{"formula": "C7H6CuIN4", "sg": "C2", "xc": "r2SCAN+rVV10", "electron m* (∥ b) [mₑ]": 3.3}
{"formula": "Cu2GeS3", "sg": "Cmc21", "xc": "r²SCAN", "electron effective mass along the c axis [mₑ]": 0.13, "effective electron mass in the a direction [mₑ]": 0.22, "electron m* (∥ b) [mₑ]": 0.25}